compound & space group & method & result & experimental value \\
\hline
monoclinic NH4CuPO4·H2O & #14 & r²SCAN+rVV10 & E_hull 0.0 meV per atom; atomization energy per atom 4.15 eV/atom; mass density 2.76 g/cc & - \\
rhombohedral LiTlGa2Cl8 & #148 & r²SCAN+rVV10 & E_hull 0.0 meV per atom; atomization energy per atom 3.25 eV/atom; mass density 3.59 g/cc; energy of formation including the spin-orbit interaction -1.524 eV/atom & - \\
Co2Fe3Sb(PO4)6 & P1 & r²SCAN+U & E_hull 23 meV per atom; mass density 3.70 g/cc; energy of formation including the spin-orbit interaction -2.132 eV/atom & - \\
rhombohedral Na8CmSi6O18 & #166 & r2SCAN & E_hull 27 meV per atom; atomization energy per atom 5.45 eV/atom; mass density 3.50 g/cc; net magnetic moment 6 μB per formula unit; energy of formation including the spin-orbit interaction -2.680 eV/atom & - \\
sulvanite Cu3NbS4 & - & r2SCAN & E_hull 0.0 meV per atom; atomization energy per atom 4.46 eV/atom; mass density 4.14 g/cc & - \\
tetragonal BaPdF4 & #140 & r2SCAN & E_hull 0.0 meV per atom; atomization energy per atom 4.43 eV/atom; mass density 5.11 g/cc & density = 5.16 g/cm³ (KBrF4 type, X-ray) \\
cubic Rb2KIrBr6 & #225 & r²SCAN+rVV10 & E_hull 47 meV per atom; atomization energy per atom 3.22 eV/atom; mass density 4.41 g/cc; energy of formation including the spin-orbit interaction -1.309 eV/atom & - \\
hexagonal CsZnAs & #187 & r²SCAN+rVV10 & E_hull 0.0 meV per atom; atomization energy per atom 2.42 eV/atom; mass density 5.05 g/cc & - \\
tetragonal SrZnBr4 & #88 & r²SCAN+rVV10 & E_hull 13 meV per atom; atomization energy per atom 3.30 eV/atom; mass density 4.43 g/cc & - \\
monoclinic VSeBr & #12 & r²SCAN+rVV10 & E_hull 0.0 meV per atom; atomization energy per atom 4.13 eV/atom; mass density 4.98 g/cc & - \\
rhombohedral AlSiS & #166 & r²SCAN+rVV10 & E_hull 24 meV per atom; atomization energy per atom 4.56 eV/atom; mass density 2.25 g/cc & - \\
monoclinic AgOCN & #11 & r²SCAN+rVV10 & E_hull 241 meV per atom; atomization energy per atom 4.92 eV/atom; mass density 4.44 g/cc & density = 4.09 g/cm³ (cyanate) \\
delafossite AgCrO2 & R-3m & r²SCAN+U & E_hull 0.0 meV per atom; mass density 6.63 g/cc & density = 6850 kg/m³ \\
triclinic C30H22 & #2 & r²SCAN+rVV10 & E_hull 156 meV per atom; atomization energy per atom 5.42 eV/atom; mass density 1.32 g/cc & - \\
orthorhombic Pb2CoNpO8 & #65 & r2SCAN & E_hull 117 meV per atom; atomization energy per atom 4.78 eV/atom; mass density 8.66 g/cc; energy of formation including the spin-orbit interaction -1.640 eV/atom & - \\
bonattite (CuSO4·3H2O) & - & r2SCAN & E_hull 0.0 meV per atom; atomization energy per atom 3.85 eV/atom; mass density 2.69 g/cc & density = 2.66 g/cm³ (monoclinic) \\